DFT results

- iron rhodium germanide (FeRhGe2) (#26): DFT-r2SCAN energy above the hull (EAH) 70 meV/atom, cohesion energy 4.70 eV/atom, density of states at the Fermi energy 0.43 per eV per atom, bare Sommerfeld coefficient 4.08 mJ/(mol K²), calculated density 8.52 g/cm^3
- Ga4N3P (#8): PET-OMAD-S (machine-learned potential) lowest zone-centre optic mode frequency (negative when imaginary) 95.71 1/cm, mean linear thermal expansivity at 300 K 4.538 10⁻⁶/K, mean Gruneisen parameter ⟨γ⟩ (300 K) 0.773, Cp (300 K) 156.56 J/(mol K), S_298.15 162.16 J/(mol K)
- titanium tantalum carbide (Ti3Ta2C4) (#164): r²SCAN, harmonic, at constant volume Cv (r2SCAN, harmonic, T = 298 K) 161.1 J/(mol K)
- AlBe2Cl8Ge4LiS8 (#9): r²SCAN, harmonic upper-to-lower edge frequency ratio of the lowest phonon band gap (r2SCAN, 1 if no gap) 1.06, zero-point vibrational energy (ZPVE) from the r2SCAN meta-GGA 45.6 meV/atom, vib. entropy (298 K, r2SCAN) 713 J/(mol K)
- CsCl-type HgLa (#221): DFT-r2SCAN energy above the hull (EAH) 0.0 meV/atom, cohesion energy 2.78 eV/atom, density of states at the Fermi energy 1.06 per eV per atom, bare Sommerfeld coefficient 4.98 mJ/(mol K²), calculated density 9.53 g/cm^3, SOC-corrected formation energy -0.642 eV/atom
- nickel chromium sulfide (NiCr5S8) (#10): DFT-r2SCAN lattice vibrational entropy at 50 K 15 J/(mol K), lattice vibrational entropy at 100 K 78 J/(mol K), lattice vibrational entropy at 200 K 228 J/(mol K), lattice vibrational entropy at 298 K 344 J/(mol K), lattice vibrational entropy at 600 K 574 J/(mol K), lattice vibrational entropy at 1000 K 749 J/(mol K)
- Mg3Nb2O8 (C2/m): r²SCAN, quasi-harmonic to first order, at constant pressure, with the electrons' part, if any heat capacity at constant pressure at 300 K (r2SCAN) 242 J/(mol K)
- Mn3WO6 (R-3): r²SCAN+U heat capacity Cv at 50 K 34 J/(mol K), heat capacity Cv at 100 K 92 J/(mol K), heat capacity Cv at 200 K 165 J/(mol K), heat capacity Cv at 298 K 199 J/(mol K), heat capacity Cv at 600 K 234 J/(mol K), heat capacity Cv at 1000 K 244 J/(mol K)